Computed values

1. Cs2PoI6 [Fm-3m]: PBEsol volume of the conventional unit cell 1608 Å³, number of atoms in the cell 36, volume per atom 44.66 Å³
2. ThLi2Te3 [C2/m, No. 12]: r²SCAN+rVV10 unit cell volume (24 atoms) 787.4 Å³
3. RuSrAs [P4/nmm, No. 129]: HSE06+D3(BJ) cell volume (Z = 2) 134.8 Å³
4. Cd8TeSe4S3 [P3m1, No. 156]: PET-OMAD-S+D3(BJ) (machine-learned potential) unit cell volume 425.9 Å³, number of formula units Z 1
5. CaRh2Ge2 [I4/mmm]: r2SCAN volume of the conventional unit cell (10 atoms) 178.8 Å³, volume per atom 17.88 Å³
6. Cu2Cr3SbS8 [R-3m]: r2SCAN unit cell volume (hexagonal axes) 755.2 Å³, number of formula units Z 3, volume per atom 17.98 Å³
7. Sn2Al3RuSc3 [P-62m, No. 189]: r²SCAN+rVV10 unit cell volume 174.6 Å³, number of atoms in the cell 9
8. TiZnCuCsSe4 [Ama2, No. 40]: HSEsol volume of the conventional unit cell (Z = 4) 886.7 Å³
9. AlZn2Ti3 [P4/mmm, No. 123]: r²SCAN+SOC cell volume (Z = 1) 92.67 Å³, volume per atom 15.45 Å³
10. CuNiFeGe2 [Pmma, No. 51]: r2SCAN unit cell volume 131.2 Å³, number of formula units Z 2
11. Fe3Mn [P-6m2, No. 187]: PBE cell volume (4 atoms) 41.25 Å³
12. Co6ScGe4Si2 [P6/mmm, No. 191]: PBEsol unit cell volume 160.0 Å³, number of formula units Z 1, volume per atom 12.31 Å³